Task: estimate the DFT-r2SCAN result for Fe4Os (space group #139).
Answer: largest atomic moment 2.84 μB, magnetisation 0.00 T, size of the spin polarisation at Fermi level 0.00 % and lead of parallel spins over the best other order -8 meV per magnetic atom

Q: What does r²SCAN+rVV10 give for TaOF2 (space group #123)?
A: The largest atomic moment is 0.35 μB, the magnetisation is 0.00 T, the size of the spin polarisation at Fermi level is 0.00 % and the lead of parallel spins over the best other order is -5 meV per magnetic atom.

Q: What does r²SCAN+rVV10 give for NbSbSe4 (space group #143) (remark: the magnetic order is undecided)?
A: The largest atomic moment is 0.53 μB, the magnetisation is 0.07 T, the size of the spin polarisation at Fermi level is 53 % and the lead of parallel spins over the best other order is 0.0 meV per magnetic atom.

Q: What does DFT-HSE06 give for Li2FeP4O12 (space group Pc) (remark: the magnetic order is undecided)?
A: The largest atomic moment is 3.43 μB, the magnetisation is 0.00 T and the lead of parallel spins over the best other order is 0.0 meV per magnetic atom.